crystal; functional; remark; result
glassy silicon-tellurium-selenium (47 at.% Si, 27 at.% Te and 26 at.% Se); r²SCAN+rVV10; a learned potential made the glass; "average Born effective charge of Se -1.42 e; average Born effective charge of Si 1.30 e; average Born effective charge of Te -0.91 e"
glassy silicon-sulfur (42 at.% Si and 58 at.% S); r²SCAN+rVV10; a learned potential made the glass; "average Born effective charge of S -1.28 e; average Born effective charge of Si 1.77 e"